First-principles data

1. Cr3TeI6Br (P3m1): r2SCAN+U+rVV10 electron effective mass 0.87 m₀
2. C15H16INO3 (#4): r2SCAN+rVV10 electron effective mass 8.50 m₀
3. TlInF6 (R-3): SCAN electron effective mass 0.52 m₀
4. Y2O2Te (yttrium oxytelluride) (#139), +1% biaxial strain in the (110) plane: DFT-HSE06 (remark: doubtful) electron effective mass 1.32 m₀
5. Ba2BiScO6 (#225): DFT-r2SCAN electron effective mass 0.56 m₀
6. Ge2S5 (#2): r2SCAN+rVV10 electron effective mass 0.83 m₀
7. GeH2Br2 (dibromogermane) (#12): rVV10 electron effective mass 0.40 m₀
8. Y3SbO3 (C2/m): DFT-r2SCAN electron effective mass 3.00 m₀
9. Li2TlAsCl6 (R-3): DFT-r2SCAN electron effective mass 0.79 m₀
10. Li2CuFeO4 (#10): r2SCAN+U electron effective mass 1.60 m₀
11. Li4PmDy3Se8 (#166): DFT-r2SCAN electron effective mass 0.49 m₀
12. BaSrCrAmO6 (#15): r2SCAN+U electron effective mass 2.30 m₀
13. ZnIn2CrCl6 (Cm): r2SCAN+U+rVV10 electron effective mass 3.30 m₀
14. Ba3AlN3 (#176): DFT-r2SCAN electron effective mass 0.31 m₀
15. Lu2Si2O7 (lutetium pyrosilicate) (#14): DFT-r2SCAN electron effective mass 0.48 m₀
16. SrCaSb4O8 (Cm): rev-vdW-DF2 electron effective mass 0.84 m₀
17. C10H4ClMnO4S (#2): r2SCAN+rVV10 electron effective mass 15.00 m₀
18. C10H8N4I4 (#2): r2SCAN+rVV10 electron effective mass 3.60 m₀
19. AgMo2SbO8 (#82): DFT-r2SCAN electron effective mass 1.60 m₀
20. MnPdO4 (#14): r2SCAN+U electron effective mass 0.99 m₀
21. Ba2RhOF6 (#9): DFT-r2SCAN electron effective mass 1.40 m₀
22. Rb2Ca2SbP (P4mm): r2SCAN+rVV10 electron effective mass 0.32 m₀
23. C4H12Br4PtS2 (P21/c): r2SCAN+rVV10 electron effective mass 2.20 m₀
24. PbSiO3 (lead metasilicate) (#59): rev-vdW-DF2 electron effective mass 0.45 m₀
25. YRhTe (#216): DFT-r2SCAN electron effective mass 0.15 m₀
26. Ba3Sn2P4 (P21/c): r2SCAN+rVV10 electron effective mass 0.42 m₀
27. MgBeZn2Te4 (#156): MS1 electron effective mass 0.16 m₀
28. CdBr2 (cadmium bromide) (#186): r2SCAN+rVV10 electron effective mass 0.29 m₀
29. YbOCl (ytterbium oxychloride) (#166): r2SCAN+rVV10 electron effective mass 43.00 m₀
30. Ba3LuB9O18 (#176): DFT-r2SCAN electron effective mass 0.54 m₀
31. ordered Cs0.5Li0.5ReO4 (#164): DFT-r2SCAN electron effective mass 7.90 m₀
32. RbDy2CuSe4 (Cmcm): r2SCAN+rVV10 electron effective mass 0.59 m₀